First-principles data

Ag1 Ga2 Hf3 (space group P4/mmm, no. 123)
functional: HSE06 hybrid DFT
volume of the conventional unit cell (6 atoms): 111.9 Å³
volume per atom: 18.65 Å³

Cs2 F6 In1 Tl1 (space group Fm-3m, no. 225)
functional: DFT (PBE)
cell volume: 892.3 Å³
number of formula units Z: 4

Ag2 Ge1 Zn1 (space group Fm-3m, no. 225)
functional: PW91
unit cell volume (Z = 4): 281.3 Å³
volume per atom: 17.58 Å³

Hf1 Pt1 S3 Te1 (space group P3m1, no. 156)
functional: rVV10
unit cell volume: 138.7 Å³
number of atoms in the cell: 6

Pb1 Sb2 Te4 (space group R-3m, no. 166)
functional: r2SCAN+rVV10
unit cell volume (hexagonal axes, 21 atoms): 697.4 Å³

Nb2 Se8 Ta1 W1 (space group Pmm2, no. 25)
functional: rev-vdW-DF2
volume of the conventional unit cell (12 atoms): 261.4 Å³

Al1 Fe5 Mn2 (space group I4/mmm, no. 139)
functional: HSE12
remark: doubtful: it relaxed to a cell whose proportions differ from the given one's by over 8%
unit-cell volume (Z = 2): 230.6 Å³

Al4 As3 Sb1 (space group P-43m, no. 215)
functional: r2SCAN+rVV10
unit cell volume (8 atoms): 194.1 Å³